Calculated properties

Compound; Space group; Case; Theory; Result
SmPt2Si2; P4/nmm; -; r²SCAN; "Sm 5d PDOS at EF (states/eV/Sm atom) 0.68; Pt 5d PDOS at EF (states/eV/Pt atom) 0.32; Si 3p PDOS at EF (states/eV/Si atom) 0.33"
SrCo₂O₄; P2₁/m; -; r²SCAN with spin–orbit coupling; "spin-splitting energy ΔE (VB) 0.00 meV; spin-splitting parameter α of the valence band 0.00 eV Å; spin splitting ΔCB 0.00 meV; spin-splitting coefficient α for conduction electrons 0.00 eV Å"
CsZn₂(BO₃)Cl₂; R32; -; r²SCAN; K0 36 GPa
SrFe₂(SeO₃)₄; P2/m; temp. 300 K; r²SCAN+U; "cubic anharmonicity of the forces at classical thermal amplitudes as a percentage of the harmonic term 15; 100 × τ_4ph⁻¹/τ_total⁻¹ for heat-carrying modes 12; percent of lattice heat conduction due to interband phonon tunneling 10"
RuCuPtAl; F4̄3m; -; DFT-LDA; average band velocity magnitude at EF 2.420 10⁵ m/s
NiIrGa; Cm; -; r²SCAN; "Ni–Ga nearest-neighbor distance 2.49 angstrom; Ir–Ga nearest-neighbor distance 2.51 angstrom; nearest-neighbour Ni–Ni distance 2.51 angstrom"
Sc₂VPO₈; I4̄m2; 1.5 GPa; AM05; me* 1.46 m_0
K₃(CO₃)F; R3̄c; -; r²SCAN; "⟨q_Bader⟩(K) 0.87 e; ⟨q_Bader⟩(C) 2.29 e; ⟨q_Bader⟩(O) -1.34 e; ⟨q_Bader⟩(F) -0.87 e"
NbCoAl₂; P4/mmm; -; r²SCAN; "d ln M/d ln V 2.69; B 160 GPa"
Hf₄IrTl; P4/mmm; -; r²SCAN, from the optical spectrum; ħω_p (Drude) 3.97 eV
Ti₃Ag₅Au₂C₂; P3̄m1; -; r²SCAN; "e-ph-limited resistivity at room temperature, minimised over current direction 8.32 μΩ cm; resistivity anisotropy ρ_max/ρ_min 2.96; phonon-limited resistivity at 77 K from the Ziman formula (r2SCAN) 1.81 μΩ cm; phonon-limited (1/ρ)(dρ/dT) at room temperature from r2SCAN 0.385 % per K; r2SCAN Drude scattering time τ at room temperature 22.1 fs; r2SCAN plasma frequency 4.56 eV"
BaH2TeO2F4; Pmn21; -; r²SCAN; highest polar longitudinal optical phonon frequency 3545 cm-1